DFT results

Cd2 Mg2 S1 Se3 (Cm, No. 8) was studied in PET-OMAD-S (machine-learned potential), where its unit-cell volume equals 419.6 Å³, its number of formula units Z equals 2 and its volume per atom equals 26.23 Å³.
Nb2WRuO8 (Cmm2) was studied in DFT (PBE), where its volume of the unit cell equals 275.7 Å³ and its number of atoms in the cell equals 24.
WPtRh (P4/nmm) was studied in HSE06 hybrid DFT, where its volume of the conventional unit cell equals 88.95 Å³, its number of formula units Z equals 2 and its volume per atom equals 14.83 Å³.
Within r2SCAN meta-GGA, Hf1 Mg1 Pt1 Zn1 (P4_2/mmc, No. 131) is found to have a volume of the unit cell of 136.0 Å³ and a number of atoms in the cell of 8.
As2 Ga4 P1 Sb1 (I-4, No. 82) was studied in PET-OMAD-S (machine-learned potential), where its conventional cell volume equals 373.1 Å³, its number of formula units Z equals 2 and its volume per atom equals 23.32 Å³.
Li2 Mo3 N6 Ni1 (P6_3/mcm, No. 193) was studied in r2SCAN meta-GGA, where its volume of the unit cell equals 222.0 Å³ and its number of atoms in the cell equals 24.
Within DFT (PBE), barium metal (Im-3m, No. 229) is found to have a unit cell volume of 126.4 Å³ and a number of atoms in the cell of 2.
Within rVV10, Ge1 Sb4 Se7 (P-3m1, No. 164) is found to have a volume of the unit cell of 328.8 Å³ and a number of formula units Z of 1.
CsCl-type iron monosilicide was studied in r²SCAN+rVV10, where its cell volume equals 20.16 Å³, its number of atoms in the cell equals 2 and its volume per atom equals 10.08 Å³.
Within r2SCAN meta-GGA, Ru9Co (P-6m2) is found to have a volume of the unit cell of 133.3 Å³ and a number of atoms in the cell of 10.
Within PET-MAD-S 1.6 (machine-learned potential), ZrPdCu (I4mm) is found to have a unit cell volume (Z = 2) of 98.24 Å³.
Cu2 Hg1 S2 Se1 Si1 Te1 (P1, No. 1) was studied in DFT (PBEsol), where its cell volume equals 172.7 Å³ and its number of atoms in the cell equals 8.
B4 Co1 Sc1 (Cmmm, No. 65) was studied in r2SCAN meta-GGA, where its unit cell volume (24 atoms) equals 205.4 Å³.
Cu1 La1 O3 (Pbcm, No. 57) was studied in SevenNet-l3i5 (machine-learned potential), where its volume of the conventional unit cell (20 atoms) equals 283.1 Å³ and its volume per atom equals 14.16 Å³.
Within r²SCAN+rVV10, Y[B(OH)4](SO4)·2H2O (P-1, No. 2) is found to have a unit cell volume (42 atoms) of 385.1 Å³.
Br5 Cl1 Cu6 (P3m1, No. 156) was studied in r²SCAN+rVV10, where its unit cell volume (12 atoms) equals 253.4 Å³.